Calculated properties

AgS2Yb [I41/amd, No. 141] was studied in r2SCAN meta-GGA, where its E_hull equals 0.0 meV atom⁻¹, its atomization energy per atom equals 4.08 eV/atom, its mass density equals 6.81 g/cm³ and its DFT+SOC formation energy equals -1.391 eV/atom.